- HfGa2Ge (I4/mmm): r²SCAN unscreened plasma energy of free electrons 6.51 eV, least unscreened plasma energy over polarisations 6.29 eV, lowest plasmon 16.43 eV, plasmonic quality −ε1/ε2 at 633 nm 0.01, sunlight absorbed by an opaque piece 34 %, daylight through a 10 nm film 12 %
- ThPuBr₆ (R-3): r2SCAN+rVV10 effective density of valence states at 300 K 1.5e+21 per cm³, distance to the next valence band of its spin 0.00 eV
- BaPtSi₃(100) slab (I4mm), outermost layer BaPtSi₃, subsurface BaPtSi₃: r²SCAN surface energy 0.85 J/m²
- TaNb₂Sb (P4₂/mmc): r²SCAN permittivity at 633 nm (ε1) 6.4, permittivity at 633 nm (ε2) 26
- MoCu2 (C2/c): r2SCAN+rVV10 lowest optical phonon at the zone centre (negative if imaginary) 100.4 cm⁻¹
- C2H10Ga2Ge4N2O12 (P-1): HSE06 calculated least direct gap 5.75 eV, calculated band gap with spin-orbit coupling 5.67 eV
- LaMgN3 (P-1): r²SCAN interband ε2 (3 eV) 5.8, interband ε2 (5 eV) 4.7
- Cd₂ZnS₃ (Imm2), Li(Cd) center, defect formation energy minimized over growth conditions: r2SCAN with HSE06 band edges formation energy with Fermi level at valence band top (charge +1) 1.12 eV, formation energy with Fermi level at valence band top (charge 0) 1.19 eV, formation energy with Fermi level at valence band top (charge -1) 1.45 eV
- CsTl₂CdCl₅ (I4/mcm): r2SCAN+rVV10 (remark: without LO-TO splitting) top optical phonon 268 cm⁻¹
- BeP2 (C2/c), Be vacancy, site 8f at 0.08 0.19 0.08: r2SCAN with HSE06 band edges (remark: further charges may be stable) unpaired electrons (charge 0) 0.00, unpaired electrons (charge -1) 1, unpaired electrons (charge -2) 0.00
- Ag₃Zn₂ (Immm): r²SCAN states at the Fermi level 0.25 per eV per atom
- monoclinic PbTi₃O₇(001)/orthorhombic CaSc₂O₄(100) heterojunction: r2SCAN+rVV10 with HSE06 band edges valence offset (film less substrate) 0.353 eV, conduction offset (film less substrate) -1.56 eV